Simulation summary

According to r²SCAN, Sr2MgZrS5 (space group Cmc21, No. 36) (remark: signs depend on the cell's orientation) has a clamped-ion electro-optic coefficient r51 of 0.18 pm/V, a clamped-ion electro-optic coefficient r33 of -0.21 pm/V, a clamped-ion electro-optic coefficient r23 of -0.43 pm/V, a clamped-ion electro-optic coefficient r13 of 0.15 pm/V and a clamped-ion electro-optic coefficient r42 of -0.50 pm/V. At the r²SCAN level, KGe3TaO9 (space group P-6c2, No. 188) (remark: signs depend on the cell's orientation) shows a clamped-ion electro-optic coefficient r22 of 0.10 pm/V. According to r²SCAN and r²SCAN+rVV10, tungsten disulfide (space group P-6m2, No. 187) (remark: signs depend on the cell's orientation) has a clamped-ion electro-optic coefficient r22 of -0.15 pm/V. At the r²SCAN level, ordered Hf0.75Zr0.25O2 (space group P1, No. 1) (remark: signs depend on the cell's orientation) shows a clamped-ion electro-optic coefficient r32 of -0.84 pm/V, a clamped-ion electro-optic coefficient r22 of 1.35 pm/V, a clamped-ion electro-optic coefficient r12 of -0.45 pm/V, a clamped-ion electro-optic coefficient r43 of -0.84 pm/V, a clamped-ion electro-optic coefficient r61 of -0.47 pm/V and a clamped-ion electro-optic coefficient r33 of -0.03 pm/V.